{"compound": "La4AlSi3", "space_group": "Pmm2", "method": "r²SCAN", "saturation magnetisation μ_0M_s [T]": 0.007, "spin polarization of the density of states at the Fermi level [%]": -16}